Simulation summary

- WSn$_2$S$_4$Se$_2$ (P3m1): rev-vdW-DF2 ΔH$_f$ -0.3 eV atom⁻¹
- Ba$_5$Al$_5$Sn (P$\bar{6}$m2): r2SCAN ΔH$_f$ -0.4 eV atom⁻¹
- Nb$_2$Al (I4/mmm): RPA@r²SCAN ΔH$_f$ -0.2 eV atom⁻¹
- Ba5Mg2In (Pbam): r2SCAN ΔH$_f$ -0.2 eV atom⁻¹